DFT results

Q: What does r²SCAN give for BiPSe<sub>2</sub>I<sub>2</sub> (No. 6)?
A: The m<sub>e</sub>* is 0.28 m_e.

Q: What does r2SCAN with HSE06 band edges give for Sn on S's site in La2SnS5 (Pbam) (site 4g at 0.19 0.07 0) (remark: further charges may be stable)?
A: The ZPL position for hole capture by a center of charge +2 is 0.33 eV, the structural relaxation energy after a defect of charge +2 captures a hole is 0.34 eV, the mean phonon energy ħω for hole capture at q = +2 is 18 meV, the Huang–Rhys factor S (lower bound, hole capture, q = +2) is 18.9 and the ΔE<sub>b</sub> (classical, nonradiative hole capture, q = +2) is 0.00 eV.

Task: estimate the HSE06 result for NaTlI<sub>2</sub> (No. 166).
Answer: theoretical smallest direct band-gap energy E<sub>g</sub>,dir 3.46 eV, theoretical fundamental gap including spin–orbit effects 2.99 eV and theoretical SOC-corrected minimum direct gap 3.12 eV

Task: estimate the r²SCAN result for Ca<sub>2</sub>Ni<sub>3</sub>O<sub>8</sub> (No. 12).
Answer: elongation of the crystal's equilibrium form 1.2, Wulff shape flatness 1.05, largest {hkl} Wulff area fraction 43 %, mean surface energy of the equilibrium morphology 1.23 J m⁻², E<sub>form</sub> (5 nm NP) -1.586 eV atom⁻¹ and particle sphericity from the Wulff construction 0.91